tetragonal Sr<sub>2</sub>Ir<sub>3</sub>CuSn<sub>4</sub> [P-4m2] by r2SCAN meta-GGA -> hull distance 45 meV per atom, cohesive energy (E<sub>coh</sub>) 4.65 eV per atom, total DOS at the Fermi energy 0.60 per eV per atom, unenhanced Sommerfeld coefficient γ 14.1 mJ/(mol K²), theoretical density 9.56 g/cm³, ΔH<sub>f</sub> (incl. SOC) -0.447 eV per atom
tetragonal CuAgZn<sub>5</sub> [P4/mmm] by r2SCAN meta-GGA -> hull distance 74 meV per atom, cohesive energy (E<sub>coh</sub>) 2.02 eV per atom, total DOS at the Fermi energy 0.27 per eV per atom, unenhanced Sommerfeld coefficient γ 4.48 mJ/(mol K²), theoretical density 7.88 g/cm³
monoclinic YMg<sub>9</sub>Zn<sub>3</sub> [C2/m] by r2SCAN meta-GGA -> hull distance 18 meV per atom, cohesive energy (E<sub>coh</sub>) 1.95 eV per atom, total DOS at the Fermi energy 0.30 per eV per atom, unenhanced Sommerfeld coefficient γ 9.2 mJ/(mol K²), theoretical density 3.12 g/cm³
tetragonal SrCu<sub>8</sub>Zn<sub>4</sub> [I4/mmm] by r2SCAN meta-GGA -> hull distance 68 meV per atom, cohesive energy (E<sub>coh</sub>) 3.04 eV per atom, total DOS at the Fermi energy 0.36 per eV per atom, unenhanced Sommerfeld coefficient γ 10.9 mJ/(mol K²), theoretical density 7.72 g/cm³
rhombohedral ScZr<sub>2</sub>Ru<sub>4</sub>Ga [R-3m] by r2SCAN meta-GGA -> hull distance 3 meV per atom, cohesive energy (E<sub>coh</sub>) 6.08 eV per atom, total DOS at the Fermi energy 0.48 per eV per atom, unenhanced Sommerfeld coefficient γ 9.04 mJ/(mol K²), theoretical density 9.08 g/cm³
hexagonal PaHCl<sub>2</sub> [P6<sub>3</sub>/mmc] by r2SCAN+rVV10 -> hull distance 0.0 meV per atom, cohesive energy (E<sub>coh</sub>) 4.56 eV per atom, total DOS at the Fermi energy 0.04 per eV per atom, unenhanced Sommerfeld coefficient γ 0.36 mJ/(mol K²), theoretical density 6.05 g/cm³, ΔH<sub>f</sub> (incl. SOC) -1.584 eV per atom
tetragonal LaScSb [I4/mmm] by r2SCAN+rVV10 -> hull distance 0.0 meV per atom, cohesive energy (E<sub>coh</sub>) 4.79 eV per atom, total DOS at the Fermi energy 0.70 per eV per atom, unenhanced Sommerfeld coefficient γ 4.92 mJ/(mol K²), theoretical density 5.91 g/cm³
La6SnBi2Te3 [C2/m] by r2SCAN+rVV10 -> hull distance 9 meV per atom, cohesive energy (E<sub>coh</sub>) 5.00 eV per atom, total DOS at the Fermi energy 0.38 per eV per atom, unenhanced Sommerfeld coefficient γ 10.8 mJ/(mol K²), theoretical density 6.92 g/cm³, ΔH<sub>f</sub> (incl. SOC) -1.542 eV per atom
orthorhombic Fe<sub>5</sub>Rh [Cmmm] by r2SCAN meta-GGA -> hull distance 3 meV per atom, cohesive energy (E<sub>coh</sub>) 4.90 eV per atom, total DOS at the Fermi energy 0.48 per eV per atom, unenhanced Sommerfeld coefficient γ 6.78 mJ/(mol K²), theoretical density 8.59 g/cm³
tetragonal SrLa<sub>2</sub>As<sub>2</sub> [P4/mbm] by r2SCAN+rVV10 -> hull distance 82 meV per atom, cohesive energy (E<sub>coh</sub>) 4.69 eV per atom, total DOS at the Fermi energy 0.37 per eV per atom, unenhanced Sommerfeld coefficient γ 4.40 mJ/(mol K²), theoretical density 5.92 g/cm³
tetragonal TaRhAu<sub>2</sub> [I-4m2] by r2SCAN meta-GGA -> hull distance 78 meV per atom, cohesive energy (E<sub>coh</sub>) 5.28 eV per atom, total DOS at the Fermi energy 0.53 per eV per atom, unenhanced Sommerfeld coefficient γ 4.96 mJ/(mol K²), theoretical density 17.46 g/cm³, ΔH<sub>f</sub> (incl. SOC) -0.253 eV per atom
tetragonal Al<sub>2</sub>PuAmO<sub>6</sub> [I-42m] by r2SCAN+U -> hull distance 8 meV per atom, total DOS at the Fermi energy 0.18 per eV per atom, unenhanced Sommerfeld coefficient γ 4.3 mJ/(mol K²), theoretical density 10.01 g/cm³, Fermi-level DOS including spin-orbit effects 0.21 per eV per atom
tetragonal YPd<sub>8</sub>Cu<sub>4</sub> [I4/mmm] by r2SCAN meta-GGA -> hull distance 13 meV per atom, cohesive energy (E<sub>coh</sub>) 4.37 eV per atom, total DOS at the Fermi energy 0.41 per eV per atom, unenhanced Sommerfeld coefficient γ 12.6 mJ/(mol K²), theoretical density 10.26 g/cm³
CaIr2Ge2 [I4/mmm] by r2SCAN meta-GGA -> hull distance 0.0 meV per atom, cohesive energy (E<sub>coh</sub>) 5.55 eV per atom, total DOS at the Fermi energy 0.25 per eV per atom, unenhanced Sommerfeld coefficient γ 2.90 mJ/(mol K²), theoretical density 10.56 g/cm³, ΔH<sub>f</sub> (incl. SOC) -0.714 eV per atom
monoclinic Ge<sub>14</sub>Si<sub>17</sub>P [Pm] by r2SCAN meta-GGA -> hull distance 34 meV per atom, cohesive energy (E<sub>coh</sub>) 4.26 eV per atom, total DOS at the Fermi energy 0.10 per eV per atom, unenhanced Sommerfeld coefficient γ 7.7 mJ/(mol K²), theoretical density 3.76 g/cm³
orthorhombic Ti<sub>3</sub>BO [Cmcm] by r2SCAN meta-GGA -> hull distance 18 meV per atom, cohesive energy (E<sub>coh</sub>) 6.15 eV per atom, total DOS at the Fermi energy 0.62 per eV per atom, unenhanced Sommerfeld coefficient γ 7.35 mJ/(mol K²), theoretical density 4.94 g/cm³